Computed values

When CuC12As4N12F31 in P1, No. 1 is calculated with HSE06+D3, the theoretical VBM–CBM gap is 3.41 eV.

We ran HSE06 with spin–orbit coupling on p-type carriers in lead zirconium oxide (PbZrO4) in I41/a, No. 88 and found that its Seebeck coefficient S at T = 300 K and doping concentration 1e+18 cm⁻³ is 648 uV/K, its Seebeck coefficient S at T = 300 K and doping concentration 1e+19 cm⁻³ is 450 uV/K, its Seebeck coefficient S at T = 300 K and doping concentration 1e+20 cm⁻³ is 256 uV/K and its Seebeck coefficient S at T = 300 K and doping concentration 1e+21 cm⁻³ is 95 uV/K.

We ran DFT (r2SCAN) on SnSi3 in P-6m2 (-0.5% uniaxial strain along [0001]) and found that its lowest optical-branch frequency at the BZ center (negative for an imaginary mode) is 52.02 cm^-1, its average κL at 300 K is 46.12 W/m-K, its phonon thermal conductivity perpendicular to the c-axis at 300 K is 56.13 W/m-K, its lattice thermal conductivity parallel to c (300 K) is 26.09 W/m-K and its average lattice thermal conductivity of the isotopically pure crystal at 300 K is 51.50 W/m-K.

When intermetallic Pt2Al in Pnma, No. 62 is calculated with DFT (r2SCAN), the ωp is 4.17 eV, the root-mean-square Fermi velocity is 5.14 ×10⁵ m/s, the ρλ is 15.8 ×10⁻¹⁶ Ω m², the ωp,min is 3.30 eV, the largest intraband plasma frequency is 4.89 eV and the best-axis ρλ is 12.6 ×10⁻¹⁶ Ω m².

When iron platinum in I41/amd, No. 141 is calculated with DFT (r2SCAN), the electronic density of states at the Fermi level N(EF) is 0.74 per eV per atom.

We ran hybrid DFT (HSE06) on Li7Mg8Zn18Ga7O40 in P1, No. 1 and found that its theoretical lowest direct bandgap is 3.34 eV.

We ran r2SCAN+U on potassium manganese indium oxide (K2MnIn2O6) in C2/m, No. 12 and found that its magnetization M is 0.00 μB per atom.

We ran r2SCAN+U+rVV10 on CoC4O4·4H2O in C2/c, No. 15 and found that its average Bader volume per Co atom is 9.2 Å3, its average Bader volume per H atom is 1.9 Å3, its average Bader volume per C atom is 7.2 Å3 and its average Bader volume per O atom is 16.6 Å3.